Calculated properties

- Mn0.125V1.875O5 (space group Pmmn, No. 59), random mixed crystal: r2SCAN+rVV10 mean sizes of spin moments in atomic spheres (Mn) 1.52 μB